TcGe₂ (space group I4/mmm) / r2SCAN / mass density: 9.15 g cm⁻³ / energy above the lowest-energy combination of other phases: 217 meV atom⁻¹ / E_coh per atom: 4.65 eV/atom / electronic DOS g(E_F): 0.62 per eV per atom
amorphous Co56Al19W14Zr11 / r2SCAN (remark: a learned potential made the glass) / ρ: 9.23 g cm⁻³
Ti₈OsCu₂Te (space group P-1) / HSE06+D3 / mass density: 7.60 g cm⁻³ / energy above the lowest-energy combination of other phases: 43 meV atom⁻¹
In₇PSb₆ (space group I-4m2) / r2SCAN / mass density: 5.501 g cm⁻³ / mean nearest-neighbor separation: 2.788 Å / unit cell dimension a: 4.584 Å / unit cell dimension c: 44.98 Å / average In-site bond length (4 nearest neighbors): 2.800 Å
Zr₆ON₂ (space group Pnnm) / r2SCAN / mass density: 6.77 g cm⁻³ / energy above the lowest-energy combination of other phases: 35 meV atom⁻¹ / E_coh per atom: 6.72 eV/atom / electronic DOS g(E_F): 0.70 per eV per atom
KCu₇P₁₆ (space group P1) / r2SCAN / mass density: 3.85 g cm⁻³ / energy above the lowest-energy combination of other phases: 95 meV atom⁻¹ / E_coh per atom: 3.56 eV/atom
ScAg3Sb2 (space group P4mm) / r2SCAN+rVV10 / mass density: 7.81 g cm⁻³ / energy above the lowest-energy combination of other phases: 30 meV atom⁻¹ / E_coh per atom: 3.57 eV/atom / electronic DOS g(E_F): 0.26 per eV per atom
PtSnO (space group P-1) / r2SCAN+rVV10 / mass density: 12.25 g cm⁻³ / E_coh per atom: 5.27 eV/atom / electronic DOS g(E_F): 0.195 per eV per atom
Cs₆Rb₂AuTl₆In₅ (space group R-3c) / r2SCAN+rVV10 / mass density: 5.88 g cm⁻³ / energy above the lowest-energy combination of other phases: 7 meV atom⁻¹ / E_coh per atom: 2.14 eV/atom
a-Te₀.₄₆S₀.₂₅Ge₀.₂₁Se₀.₀₈ / r2SCAN+rVV10 (remark: a learned potential made the glass) / ρ: 4.543 g cm⁻³ / Young's modulus E: 19.771 GPa / mean coordination number (MCN): 2.480 / mean nearest-neighbour bond distance: 2.494 Å / ΔE_form: -0.083 eV/atom
Ti5Si3N (space group P63/mcm) / r2SCAN / mass density: 4.59 g cm⁻³ / energy above the lowest-energy combination of other phases: -22 meV atom⁻¹ / E_coh per atom: 5.78 eV/atom / electronic DOS g(E_F): 0.43 per eV per atom
Sc₃B (space group Cmcm) / r2SCAN / mass density: 3.14 g cm⁻³ / energy above the lowest-energy combination of other phases: 110 meV atom⁻¹ / E_coh per atom: 4.80 eV/atom / electronic DOS g(E_F): 0.86 per eV per atom
SbAsTe2Se (space group R3m) / r2SCAN+rVV10 / mass density: 6.12 g cm⁻³ / energy above the lowest-energy combination of other phases: 13 meV atom⁻¹ / E_coh per atom: 2.82 eV/atom
LaIr (space group Cmcm) / r2SCAN / mass density: 11.46 g cm⁻³ / mean nearest-neighbor separation: 2.895 Å / unit cell dimension a: 4.056 Å / b: 11.31 Å / unit cell dimension c: 4.182 Å / average Ir-site bond length (9 nearest neighbors): 3.019 Å
Ta₂IrSi (space group P4₂/n) / r2SCAN / mass density: 15.34 g cm⁻³ / energy above the lowest-energy combination of other phases: 83 meV atom⁻¹ / E_coh per atom: 7.59 eV/atom / electronic DOS g(E_F): 0.40 per eV per atom
Ta₂CrFe (space group Fm-3m), biaxial ε_∥ = +3%, (001) plane / r2SCAN / mass density: 13.11 g cm⁻³ / mean nearest-neighbor separation: 2.685 Å / shortest center-to-vertex distance in the Ta coordination polyhedron: 2.685 Å / largest Ta–ligand distance in the first coordination shell: 2.685 Å / (001) out-of-plane strain: -1.473 %